In₃CuP₂Te₂ (P4̄m2), Sn_In, 1d site at (0, 0, 0.5)
functional: DD-RSH-CAM
ε(+/0) − Ev: 0.97 eV
Ec − ε(+/0): 0.00 eV

InScTeO₆ (P312)
functional: r2SCAN
average QTAIM charge of Sc: 2.20 e
average QTAIM charge of In: 1.99 e
average QTAIM charge of Te: 3.43 e
average QTAIM charge of O: -1.27 e